DFT results

* Na5InS2 in P4/nmm: r2SCAN+rVV10 minimum ħω_p over polarizations 0.02 eV, integrated solar absorptance A_sol of an optically flat surface 50 %, Q_LSP (−ε′/ε″) at 633 nm 0.00, optical reflectivity at a wavelength of 633 nm 56 %, luminous transmittance in daylight (10 nm film) 86 %, reflectance difference between polarizations at 633 nm 52 points